Computed values

Crystal	Symmetry	Method	Result
NaCl-type HoPo	-	r²SCAN+rVV10	Ho-5d N(EF) per eV per Ho atom 1.04; Po-6p N(EF) per eV per Po atom 0.078
AsSe₆Sn₃	P2₁/m, monoclinic	r²SCAN+rVV10	Sn-5s N(EF) per eV per Sn atom 0.26; Sn-5p N(EF) per eV per Sn atom 0.085; As-4s N(EF) per eV per As atom 0.056; As-4p N(EF) per eV per As atom 0.17; Se-4p N(EF) per eV per Se atom 0.29
AuCuSc₂	Fm3̄m, cubic	r2SCAN	Sc-3d N(EF) per eV per Sc atom 0.70; Cu-3d N(EF) per eV per Cu atom 0.10; Au-5d N(EF) per eV per Au atom 0.082
La2Cu2Ge3	Cmcm	r2SCAN	La-5d N(EF) per eV per La atom 0.30; La-4f N(EF) per eV per La atom 0.061; Cu-3d N(EF) per eV per Cu atom 0.054; Ge-4s N(EF) per eV per Ge atom 0.011; Ge-4p N(EF) per eV per Ge atom 0.14
AlI₆O₁₈Rb₂	R3̄, rhombohedral	r2SCAN	Al-3p N(EF) per eV per Al atom 0.011; I-5p N(EF) per eV per I atom 0.087; O-2p N(EF) per eV per O atom 0.37
Y3RhAu	P-1	r2SCAN	Y-4d N(EF) per eV per Y atom 0.82; Rh-4d N(EF) per eV per Rh atom 0.21; Au-5d N(EF) per eV per Au atom 0.064
InSc₇	Fm3̄m, cubic	r2SCAN	Sc-3d N(EF) per eV per Sc atom 0.83; In-5s N(EF) per eV per In atom 0.001; In-5p N(EF) per eV per In atom 0.12
Pd₄Pt₂Sr	I4/mmm, tetragonal	r2SCAN	Sr-4d N(EF) per eV per Sr atom 0.13; Pd-4d N(EF) per eV per Pd atom 0.97; Pt-5d N(EF) per eV per Pt atom 1.38
Ir₂ScSn₂	Pmmn, orthorhombic	r2SCAN	Sc-3d N(EF) per eV per Sc atom 0.28; Ir-5d N(EF) per eV per Ir atom 0.20; Sn-5s N(EF) per eV per Sn atom 0.046; Sn-5p N(EF) per eV per Sn atom 0.22
BiCa₂GaP	P2₁/m, monoclinic	r²SCAN+rVV10	Ca-3d N(EF) per eV per Ca atom 0.26; Ga-4s N(EF) per eV per Ga atom 0.097; Ga-4p N(EF) per eV per Ga atom 0.51; Bi-6s N(EF) per eV per Bi atom 0.020; Bi-6p N(EF) per eV per Bi atom 0.43; P-3p N(EF) per eV per P atom 0.21
In₂Nb₅	C2/m, monoclinic	r2SCAN	Nb-4d N(EF) per eV per Nb atom 1.00; In-5s N(EF) per eV per In atom 0.036; In-5p N(EF) per eV per In atom 0.27
Y2Co	Pnma	r2SCAN	Y-4d N(EF) per eV per Y atom 0.95; Co-3d N(EF) per eV per Co atom 0.76